Calculated properties

DFT (r2SCAN) predicts that Ba3In4Sn2 (C2/m) has an atomic volume of 35 Å³ per atom.
DFT (r2SCAN) gives barium gallate (BaGa2O4) (P63) an atomic volume of 16 Å³ per atom.